CoNiGeSi [P21] by SevenNet-0 (machine-learned potential) → unit cell volume (8 atoms) 94.41 Å³
anhydrous copper nitroprusside (FeCuC5N6O) by PET-OMat-S (machine-learned potential) → unit cell volume (28 atoms) 560.1 Å³
chalcopyrite CdSnSb2 by HSE06 → unit cell volume (16 atoms) 558.2 Å³, volume per atom 34.89 Å³
zinc diphosphide [No. 33] by HSEsol → unit cell volume 232.9 Å³, number of atoms in the cell 12
MnCo3NiGa3 [R-3m] by PBE → unit cell volume (hexagonal axes) 288.7 Å³, number of formula units Z 3
As1 Cd1 P1 Si1 [No. 24] by PET-OMat-S+D3(BJ) (machine-learned potential) → unit cell volume (16 atoms) 356.6 Å³
C4 Cd1 N4 S4 Zn1 [No. 82] by PBEsol → unit cell volume 569.2 Å³, number of formula units Z 2
nickel palladium carbide NiPd5C2 [No. 5] by PBEsol → unit cell volume (16 atoms) 196.8 Å³
lithium calcium aluminium fluoride (LiCAF) by PBE → unit cell volume 217.8 Å³, number of atoms in the cell 18
AlN [F-43m] by r²SCAN → unit cell volume 83.44 Å³, number of formula units Z 4
intermetallic Nb2Ti3Mn [No. 166] by r2SCAN+rVV10 → unit cell volume (hexagonal axes, Z = 3) 288.7 Å³
SrPb4Se5 [Immm] by r²SCAN → unit cell volume 596.7 Å³, number of formula units Z 2
intermetallic FeAu2In [No. 47] by PBEsol → unit cell volume 66.19 Å³, number of formula units Z 1, volume per atom 16.55 Å³
CrC2 [P6/mmm] by r²SCAN (remark: not the ground state) → unit cell volume 24.15 Å³, number of atoms in the cell 3, volume per atom 8.051 Å³
CaAgSeF [P4/nmm] by r²SCAN → unit cell volume (8 atoms) 147.0 Å³, volume per atom 18.37 Å³
PbSi7C8 [P3m1] by MACE-MPA-0+D3(BJ) (machine-learned potential) → unit cell volume (Z = 1) 180.3 Å³
intermetallic HfAg5Sn2 [No. 25] by PBEsol → unit cell volume (Z = 1) 149.6 Å³, volume per atom 18.69 Å³
lanthanum platinum silver silicide La2Pt3AgSi4 [No. 115] by r²SCAN → unit cell volume (Z = 1) 186.2 Å³, volume per atom 18.62 Å³
C5 Nb1 Si3 Ta1 [No. 156] by PBEsol → unit cell volume (10 atoms) 117.5 Å³
silver samarium oxide Ag2SmO4 [No. 88] by PBE → unit cell volume 375.5 Å³, number of formula units Z 4, volume per atom 13.41 Å³
CsReRuP2 [I-4m2] by PBE → unit cell volume 238.0 Å³, number of atoms in the cell 10, volume per atom 23.80 Å³
zinc monoxide [No. 216] by PET-OMAD-S (machine-learned potential) → unit cell volume 94.34 Å³, number of formula units Z 4
A-type lutetium sesquioxide by LAK → unit cell volume (5 atoms) 65.54 Å³, volume per atom 13.11 Å³
hexagonal perovskite rubidium nickel trichloride by PBEsol → unit cell volume 237.9 Å³, number of formula units Z 2
Sc4Pt2PdNi [R-3m] by PBEsol → unit cell volume (hexagonal axes) 403.3 Å³, number of atoms in the cell 24, volume per atom 16.81 Å³
zirconium tin platinum sulfide ZrSnPt2S8 [No. 12] by PBE → unit cell volume (Z = 2) 537.3 Å³
delafossite copper(I) chromite by LDA → unit cell volume (hexagonal axes, 12 atoms) 118.2 Å³, volume per atom 9.850 Å³
cobalt monoboride [No. 194] by PBEsol → unit cell volume (4 atoms) 31.80 Å³, volume per atom 7.949 Å³
intermetallic LaIn2 [No. 194] by r²SCAN (remark: doubtful) → unit cell volume 169.9 Å³, number of formula units Z 2
Sc8Si3C3 [C2] by SG4 → unit cell volume (Z = 2) 463.2 Å³, volume per atom 16.54 Å³
C3HBN [P-3m1] by r2SCAN+rVV10 → unit cell volume 83.64 Å³, number of atoms in the cell 12, volume per atom 6.970 Å³
intermetallic CaMgLaGa [No. 216] by LAK → unit cell volume 462.6 Å³, number of formula units Z 4